DFT results

- MgLaNi<sub>2</sub>Bi<sub>2</sub> (P-3m1): HSE06 unit cell volume (Z = 1) 128.0 Å³
- WSnS<sub>4</sub> (Imma): MACE-MPA-0 (machine-learned potential) unit cell volume (24 atoms) 532.6 Å³
- Ga<sub>3</sub>AlN<sub>4</sub> (C2/m): MACE-MPA-0 (machine-learned potential) unit cell volume 150.3 Å³, number of atoms in the cell 16, volume per atom 9.396 Å³
- CuAg<sub>3</sub>Ge<sub>2</sub>S<sub>6</sub> (P1): PBEsol unit cell volume (Z = 1) 247.3 Å³, volume per atom 20.61 Å³